| compound | space group | theory | remark | result |
|---|---|---|---|---|
| Ce2AsI2 | P-3m1 | r2SCAN+rVV10 | - | unit cell volume 176.7 Å³; number of formula units Z 1; volume per atom 35.34 Å³ |
| HfVGe2 | Imm2 | HSE03 | doubtful: it relaxed to a cell whose proportions differ from the given one's by over 8% | unit cell volume (8 atoms) 141.7 Å³; volume per atom 17.72 Å³ |
| Tl2HfF6 | P-3m1 | r2SCAN+rVV10 | - | unit cell volume (9 atoms) 149.3 Å³ |
| MnRuIn2Sn2 | P42_12 | MACE-MPA-0 (machine-learned potential) | - | unit cell volume 243.0 Å³; number of atoms in the cell 12; volume per atom 20.25 Å³ |
| HfZr2Co3Zn3In3 | Imm2 | DFT (PBEsol) | - | cell volume V (24 atoms) 378.4 Å³ |
| gallium(II) sulfide | R3m | rev-vdW-DF2 | - | cell volume (hexagonal axes) 260.3 Å³; number of formula units Z 6 |
| Nb8Sn | I4/mmm | DFT (r2SCAN) | - | unit cell volume (18 atoms) 331.6 Å³; volume per atom 18.42 Å³ |
| Zn3CdO2S2 | C2 | DFT (r2SCAN) | - | volume of the conventional unit cell 261.2 Å³; number of formula units Z 2 |
| GaAlN2 | Pmn2_1 | DFT (LDA) | - | unit-cell volume 169.5 Å³; number of formula units Z 4 |
| Cs2HgSn3S8 | P212121 | r2SCAN+D3 | - | unit cell volume (Z = 4) 1704 Å³ |
| strontium zinc silicate | P-42_1m | r2SCAN+rVV10 | - | volume of the conventional unit cell (24 atoms) 327.4 Å³ |
| ScInTe3 | R3m | hybrid DFT (HSE06) | - | unit cell volume (hexagonal axes) 512.1 Å³; number of atoms in the cell 15 |
| SrGa2HfO6 | R32 | DFT (r2SCAN) | - | unit cell volume (hexagonal axes) 332.5 Å³; number of formula units Z 3 |
| Hf3CoN | Cmcm | DFT (r2SCAN) | - | volume of the unit cell 308.4 Å³; number of atoms in the cell 20 |
| Sn2CSi | P-6m2 | SevenNet-l3i5 (machine-learned potential) | - | conventional cell volume 171.9 Å³; number of formula units Z 2; volume per atom 21.48 Å³ |
| TbMnSi | P4/nmm | DFT (r2SCAN) | - | conventional cell volume (Z = 2) 116.3 Å³ |